C6H8MnO4 in C2/c
functional: r2SCAN+rVV10
C11: 45.8 GPa
C12: 33.4 GPa
C13: 24.8 GPa
C22: 36.0 GPa
C23: 16.4 GPa
C33: 56.7 GPa

C19H16N2O4 in P1
functional: r2SCAN+rVV10
C45: -2.5 GPa
C46: -0.3 GPa
C56: 0.7 GPa

Sr2MgSnS5 in Cmc21
functional: DFT (r2SCAN)
C11: 108 GPa
C12: 26.8 GPa
C13: 26.9 GPa
C22: 49.0 GPa
C23: 34.5 GPa
C33: 73.3 GPa

Ni5AlSb in P4/mmm
functional: DFT (r2SCAN)
C11: 216 GPa
C12: 122 GPa
C13: 156 GPa
C33: 235 GPa
C44: 104 GPa
C66: 97.5 GPa

V13Al3 in Amm2
functional: DFT (r2SCAN)
C11: 244 GPa
C12: 107 GPa
C13: 65.7 GPa
C22: 218 GPa
C23: 105 GPa
C33: 273 GPa

Ti5Pd3 in P4/mmm
functional: DFT (r2SCAN)
C11: 235 GPa
C12: 75.3 GPa
C13: 138 GPa
C33: 196 GPa
C44: 80.0 GPa
C66: 45.2 GPa

LaYZn2In2 in P-3m1
functional: DFT (r2SCAN)
C11: 143 GPa
C12: 37.8 GPa
C13: 38.6 GPa
C33: 84.7 GPa
C44: 49.2 GPa
C14: 6.6 GPa

NdPd2Si2 in I4/mmm
functional: DFT (r2SCAN)
C11: 214 GPa
C12: 70.9 GPa
C13: 110 GPa
C33: 219 GPa
C44: 75.7 GPa
C66: 49.8 GPa

Au2ZrTe3 in C2/m
functional: r2SCAN+rVV10
C46: 1.1 GPa

BaSr2CaZn in P4/mmm
functional: DFT (r2SCAN)
C11: 34.9 GPa
C12: 5.7 GPa
C13: 7.5 GPa
C33: 32.6 GPa
C44: 8.8 GPa
C66: 7.5 GPa

MoFe2B4 in Immm
functional: DFT (r2SCAN)
C44: 175 GPa
C55: 211 GPa
C66: 216 GPa

Cu5Au6 in Immm
functional: DFT (r2SCAN)
C11: 184 GPa
C12: 141 GPa
C13: 112 GPa
C22: 147 GPa
C23: 130 GPa
C33: 176 GPa